{"formula": "K3(CO3)2", "sg": "Pnnm", "xc": "r²SCAN", "G-modulus [GPa]": 8.3, "Young's modulus E [GPa]": 22.5, "Poisson ratio": 0.36, "calculated density [g cm⁻³]": 2.11, "incompressibility K [GPa]": 26.3, "AU": 2.0}
{"formula": "γ-LiFeO2", "sg": "I41/amd", "xc": "r²SCAN", "G-modulus [GPa]": 83, "Young's modulus E [GPa]": 208}
{"formula": "Mg2MoO4", "sg": "Fd-3m", "xc": "r²SCAN", "G-modulus [GPa]": 54, "Young's modulus E [GPa]": 147}
{"formula": "Bi(IO3)3", "sg": "P21/c", "xc": "r²SCAN", "G-modulus [GPa]": 20, "Young's modulus E [GPa]": 49}